DFT results

Task: estimate the PET-OMat-S (machine-learned potential) result for Ti2WRu3Si3 in Amm2, orthorhombic.
Answer: volume of the unit cell 257.7 Å³ and number of formula units Z 2

Q: What does DFT-PBEsol give for FrAsN2 in Fd-3m, cubic?
A: The cell volume is 553.3 Å³ and the number of formula units Z is 8.

Task: estimate the DFT (r2SCAN) result for inverse perovskite Sr3GeO in Pnma, orthorhombic.
Answer: unit cell volume (20 atoms) 515.8 Å³

Q: What does DFT (r2SCAN) give for ZrHfInC in P-6m2?
A: The volume of the unit cell is 143.8 Å³ and the number of formula units Z is 2.

Task: estimate the PET-OMat-S (machine-learned potential) result for TiTaC2 in P4/mmm, tetragonal.
Answer: unit-cell volume (4 atoms) 42.99 Å³ and volume per atom 10.75 Å³

Task: estimate the DFT (r2SCAN) result for CdS in P3121.
Answer: unit cell volume 131.1 Å³ and number of atoms in the cell 6

Q: What does PBE+D3(BJ) give for rock-salt BaO in Fm-3m, cubic?
A: The conventional cell volume is 175.3 Å³ and the number of atoms in the cell is 8.

Q: What does r²SCAN+rVV10 give for Cd3ZnTe4 in Pmm2?
A: The unit cell volume is 262.9 Å³ and the number of formula units Z is 1.

Task: estimate the BEEF-vdW result for VRe in Pm-3m.
Answer: unit cell volume (Z = 1) 28.00 Å³ and volume per atom 14.00 Å³

Task: estimate the DFT-PBEsol result for Al2LiAgO4 in P-6m2, hexagonal.
Answer: cell volume V 82.95 Å³, number of formula units Z 1 and volume per atom 10.37 Å³

Q: What does hybrid DFT (HSE06) give for CuGaSnSe4 in I-4, tetragonal?
A: The unit-cell volume is 355.9 Å³ and the number of atoms in the cell is 14.

Q: What does MACE-MPA-0 (a learned potential that was trained on PBE), at its own relaxed structure and not DFT's give for magnesite (MgCO3) in R-3c, rhombohedral?
A: The cell volume (hexagonal axes, Z = 6) is 289.8 Å³.